The (11-22) surface of BaSb2O6 (P-31m) was studied in DFT-r2SCAN, where its surface energy per unit area equals 0.95 J/m².